Calculated properties

orthorhombic PdCu$_{4}$AgAu$_{6}$ (space group Pmmm, No. 47) by r2SCAN meta-GGA -> unit cell volume (12 atoms) 183.2 Å³